crystal  space group  functional  result
Ga<sub>2</sub>Cu<sub>4</sub>La<sub>3</sub>  C2/m, #12  r²SCAN  unscreened plasma energy of free electrons 3.26 eV; least unscreened plasma energy over polarisations 2.81 eV; lowest plasmon 12.36 eV; plasmonic quality −ε1/ε2 at 633 nm 0.51; sunlight absorbed by an opaque piece 37 %; daylight through a 10 nm film 30 %
Ti4CuC2S  P-6m2  r²SCAN  unscreened plasma energy of free electrons 2.99 eV; least unscreened plasma energy over polarisations 2.30 eV; lowest plasmon 10.17 eV; sunlight absorbed by an opaque piece 47 %; daylight through a 10 nm film 32 %; width of hyperbolic range 0.00 eV
ordered Mg<sub>0.8</sub>Zn<sub>0.2</sub>  I4/m, #87  r²SCAN  unscreened plasma energy of free electrons 7.71 eV; least unscreened plasma energy over polarisations 7.54 eV; lowest plasmon 11.30 eV; plasmonic quality −ε1/ε2 at 633 nm 2.9; sunlight absorbed by an opaque piece 10 %; daylight through a 10 nm film 21 %
GaCu<sub>3</sub>Te<sub>4</sub>  R3m, #160  r²SCAN+rVV10  unscreened plasma energy of free electrons 3.51 eV; least unscreened plasma energy over polarisations 2.84 eV; lowest plasmon 15.33 eV; sunlight absorbed by an opaque piece 57 %; daylight through a 10 nm film 71 %; width of hyperbolic range 0.00 eV